Simulation summary

Crystal	Symmetry	Functional	Result
tetragonal MgAs2	I4122, tetragonal	r²SCAN	EFG tensor eigenvalue V_zz for Mg 1.27 ×10²¹ V/m²; Mg-site field-gradient asymmetry parameter 0.31; Mg quadrupolar coupling constant C_Q (absolute value) 6.11 MHz; highest-frequency Mg NQR line 1.80 MHz; EFG tensor eigenvalue V_zz for As -25.5 ×10²¹ V/m²; As-site field-gradient asymmetry parameter 0.59
triclinic Cr2Ti3Sn(PO4)6	P1, triclinic	r2SCAN+U	EFG tensor eigenvalue V_zz for Sn -5.65 ×10²¹ V/m²; Sn-site field-gradient asymmetry parameter 0.50
tetragonal UCuAsN	P4/nmm, tetragonal	r²SCAN	EFG tensor eigenvalue V_zz for Cu 1.02 ×10²¹ V/m²; Cu-site field-gradient asymmetry parameter 0.00; Cu quadrupolar coupling constant C_Q (absolute value) 5.44 MHz; highest-frequency Cu NQR line 2.72 MHz; EFG tensor eigenvalue V_zz for As 2.31 ×10²¹ V/m²; As-site field-gradient asymmetry parameter 0.00
rhombohedral La3BiSn4O14	R-3m, rhombohedral	r²SCAN	EFG tensor eigenvalue V_zz for La -13.6 ×10²¹ V/m²; La-site field-gradient asymmetry parameter 0.07; La quadrupolar coupling constant C_Q (absolute value) 67.6 MHz; highest-frequency La NQR line 14.5 MHz; EFG tensor eigenvalue V_zz for Bi -26.1 ×10²¹ V/m²; Bi-site field-gradient asymmetry parameter 0.00
monoclinic BaYCoMnO5	Cm, monoclinic	r2SCAN+U	EFG tensor eigenvalue V_zz for Co -9.11 ×10²¹ V/m²; Co-site field-gradient asymmetry parameter 0.30; Co quadrupolar coupling constant C_Q (absolute value) 92.5 MHz; highest-frequency Co NQR line 19.6 MHz; EFG tensor eigenvalue V_zz for Mn -2.16 ×10²¹ V/m²; Mn-site field-gradient asymmetry parameter 0.07
NiTe	R3m	r²SCAN	EFG tensor eigenvalue V_zz for Ni -5.00 ×10²¹ V/m²; Ni-site field-gradient asymmetry parameter 0.27; Ni quadrupolar coupling constant C_Q (absolute value) 19.6 MHz; highest-frequency Ni NQR line 9.92 MHz; EFG tensor eigenvalue V_zz for Te -2.44 ×10²¹ V/m²; Te-site field-gradient asymmetry parameter 0.77
hexagonal HfRu6P4	P-6m2, hexagonal	r²SCAN	EFG tensor eigenvalue V_zz for Hf -7.66 ×10²¹ V/m²; Hf-site field-gradient asymmetry parameter 0.00; Hf quadrupolar coupling constant C_Q (absolute value) 624 MHz; highest-frequency Hf NQR line 134 MHz
hexagonal Rb2KBi	P63/mmc, hexagonal	r2SCAN+rVV10	EFG tensor eigenvalue V_zz for Rb -2.13 ×10²¹ V/m²; Rb-site field-gradient asymmetry parameter 0.00; Rb quadrupolar coupling constant C_Q (absolute value) 6.86 MHz; highest-frequency Rb NQR line 3.43 MHz; EFG tensor eigenvalue V_zz for K 3.47 ×10²¹ V/m²; K-site field-gradient asymmetry parameter 0.00
cubic Cs6VCl8	Fm-3m, cubic	r2SCAN+U+rVV10	EFG tensor eigenvalue V_zz for Cs 9.78 ×10²¹ V/m²; Cs-site field-gradient asymmetry parameter 0.60; Cs quadrupolar coupling constant C_Q (absolute value) 0.811 MHz; highest-frequency Cs NQR line 0.167 MHz; EFG tensor eigenvalue V_zz for V 0.00 ×10²¹ V/m²
tetragonal SrYNiO4	I4mm, tetragonal	r2SCAN+U	EFG tensor eigenvalue V_zz for Sr -3.65 ×10²¹ V/m²; Sr-site field-gradient asymmetry parameter 0.00; Sr quadrupolar coupling constant C_Q (absolute value) 26.9 MHz; highest-frequency Sr NQR line 4.49 MHz; EFG tensor eigenvalue V_zz for Y -8.66 ×10²¹ V/m²; Y-site field-gradient asymmetry parameter 0.00
cubic Ba2SrWO6	Fm-3m, cubic	r²SCAN	EFG tensor eigenvalue V_zz for Ba 0.00 ×10²¹ V/m²; EFG tensor eigenvalue V_zz for Sr 0.00 ×10²¹ V/m²; EFG tensor eigenvalue V_zz for W 0.00 ×10²¹ V/m²; EFG tensor eigenvalue V_zz for O -1.11 ×10²¹ V/m²; O-site field-gradient asymmetry parameter 0.00; O quadrupolar coupling constant C_Q (absolute value) 0.685 MHz
monoclinic YIn2GaS6	C2/c, monoclinic	r2SCAN+rVV10	EFG tensor eigenvalue V_zz for Y -5.03 ×10²¹ V/m²; Y-site field-gradient asymmetry parameter 0.53; EFG tensor eigenvalue V_zz for In -10.3 ×10²¹ V/m²; In-site field-gradient asymmetry parameter 0.39; In quadrupolar coupling constant C_Q (absolute value) 193 MHz; highest-frequency In NQR line 31.8 MHz